Calculated properties

FePt4Pd3 (I4/mmm) by revTPSS => unit-cell volume (Z = 2) 232.2 Å³, volume per atom 14.51 Å³
Fe<sub>2</sub>NI (Pna2<sub>1</sub>) by r2SCAN+rVV10 => unit cell volume (Z = 4) 288.2 Å³